First-principles data

At the r2SCAN with HSE06 band edges level, the erbium arsenide–diamond(001) interface (remark: this method failed its lab check; 4f levels left out) shows a φ_Bn of 3.76 eV and a φ_Bp of 1.53 eV.